With r²SCAN, we obtain for Fe4MnTi5 (#123) a density of states at the Fermi level of 0.32 per eV per atom. With r2SCAN+U shifted to the HSE06 gap, we obtain for MoAgF6 (#2) a calculated absorption threshold measured from the band-gap energy of 0.22 eV, an E_onset (direct absorption, α = 10/μm) of 2.65 eV, a direct absorption coefficient at 589 nm of 0.89 per μm and a theoretical maximum power conversion efficiency of a 0.5 μm thick solar cell from direct absorption of 17.9 %.